First-principles data

K8At5Br3 (R-3m), Br vacancy / r2SCAN+rVV10 with HSE06 band edges (remark: further charges may be stable) / emission width at 300 K (hole capture at charge 0) 0.35 eV
MgS (F-43m), Pr on Mg's site / r2SCAN with HSE06 band edges (remark: further charges may be stable) / emission width at 300 K (hole capture at charge 0) 0.43 eV
W2MoSe6 (P-6m2), selenium monovacancy, site 2h at 1/3 2/3 0.41 / r2SCAN+rVV10 with HSE06 band edges (remark: further charges may be stable) / emission width at 300 K (hole capture at charge -1) 0.16 eV
Li2HfF6 (P-31m), Al on Hf's site / r2SCAN with HSE06 band edges (remark: further charges may be stable) / emission width at 300 K (electron capture at charge 0) 1.11 eV